DFT results

## GeSi3C4 (P3m1)
GFN1-xTB (tight binding) results
cell volume (8 atoms): 92.28 Å³

## Sc$_3$As$_2$Se (No. 164)
MS-B86bl results
cell volume (6 atoms): 125.1 Å³

## B$_7$N$_3$As$_2$Sb$_2$ (No. 160)
GGA-PBEsol results
cell volume (hexagonal axes, 42 atoms): 481.7 Å³
volume per atom: 11.47 Å³

## Ga$_2$PAs (No. 26)
vdW-DF results
cell volume: 190.1 Å³
number of atoms in the cell: 8

## InGaAlAs$_3$ (No. 8)
r2SCAN meta-GGA results
cell volume: 294.6 Å³
number of atoms in the cell: 12

## Y3AsBi2 (P-3m1)
r2SCAN+SOC results
cell volume: 173.8 Å³
number of formula units Z: 1
volume per atom: 28.96 Å³

## NaAg$_3$I$_4$ (No. 215)
GGA-PBE results
cell volume: 307.2 Å³
number of atoms in the cell: 8

## TlCuSn$_2$S$_4$ (No. 63)
r2SCAN meta-GGA results
cell volume: 731.2 Å³
number of atoms in the cell: 32

## BiSc$_2$GaN$_4$ (No. 12)
PET-OMAD-S (machine-learned potential) results
cell volume: 194.5 Å³
number of atoms in the cell: 16

## PdNiSi$_2$ (No. 31)
SevenNet-l3i5 (machine-learned potential) results
cell volume: 109.3 Å³
number of formula units Z: 2
volume per atom: 13.66 Å³

## NaAgSe (No. 129)
GGA-PBEsol results
cell volume: 126.9 Å³
number of formula units Z: 2

## La$_2$RhPd$_3$Sb$_4$ (No. 115)
r2SCAN meta-GGA results
cell volume: 227.3 Å³
number of formula units Z: 1

## CsKPtH$_2$ (No. 160)
WC results
cell volume (hexagonal axes): 411.5 Å³
number of atoms in the cell: 15

## SiGe (No. 186)
GFN1-xTB (tight binding) results
cell volume: 184.4 Å³
number of formula units Z: 4

## Al$_2$GaB$_3$N$_6$ (No. 157)
DFT-LDA results
cell volume: 97.38 Å³
number of atoms in the cell: 12
volume per atom: 8.115 Å³

## HfClI$_3$ (No. 186)
DFT-LDA results
cell volume (10 atoms): 395.0 Å³
volume per atom: 39.50 Å³